Calculated properties

DFT (r2SCAN) predicts that Sr4In2N (space group I41/amd) has a volume of the conventional unit cell of 842.2 Å³, a number of atoms in the cell of 28 and a volume per atom of 30.08 Å³. r2SCAN+rVV10 predicts that K4Pt2C4H (space group Cm) has a volume of the conventional unit cell of 470.8 Å³, a number of formula units Z of 2 and a volume per atom of 21.40 Å³. DFT (LDA) predicts that CLYC (Cs2LiYCl6) has a volume of the conventional unit cell of 1041 Å³ and a number of formula units Z of 4. AM05 predicts that Hf2Co2Ag (space group P4/mbm) has a volume of the conventional unit cell (10 atoms) of 153.6 Å³. DFT (LDA) predicts that TaNbIr6 (space group Fm-3m) has a volume of the conventional unit cell of 459.5 Å³ and a number of formula units Z of 4. DFT-PBEsol gives TiTaRhAl (space group P4mm) a volume of the conventional unit cell of 62.13 Å³, a number of formula units Z of 1 and a volume per atom of 15.53 Å³. EAM (force field) gives FeCu3 (space group P4/mmm) a volume of the conventional unit cell of 47.53 Å³ and a number of atoms in the cell of 4. r2SCAN+rVV10 gives Au2InSbSe4 (space group P1) a volume of the conventional unit cell (Z = 1) of 225.3 Å³. PBE+U predicts that Mn3FeSi2O8 (space group P2_1) has a volume of the conventional unit cell (Z = 2) of 332.4 Å³. revPBE gives NbP (space group I41md) a volume of the conventional unit cell of 129.1 Å³ and a number of formula units Z of 4. SevenNet-l3i5 (machine-learned potential) gives B2 PtMn (remark: not the ground state) a volume of the conventional unit cell of 30.59 Å³ and a number of atoms in the cell of 2. MACE-MPA-0 (machine-learned potential) gives Mg2TiGeO6 (space group R3) a volume of the conventional unit cell (hexagonal axes) of 310.7 Å³ and a number of atoms in the cell of 30. optB86b-vdW gives Na2MnGe2Se6 (space group I4/mcm) a volume of the conventional unit cell (Z = 4) of 1133 Å³. DFT-PBEsol gives PtNiGeSi (space group Pmc21) a volume of the conventional unit cell of 112.2 Å³ and a number of formula units Z of 2. DFT (LDA) gives wurtzite InSb a volume of the conventional unit cell of 132.9 Å³, a number of atoms in the cell of 4 and a volume per atom of 33.24 Å³. DFT (r2SCAN) gives TaW2Mo (space group Immm) a volume of the conventional unit cell (Z = 2) of 130.1 Å³.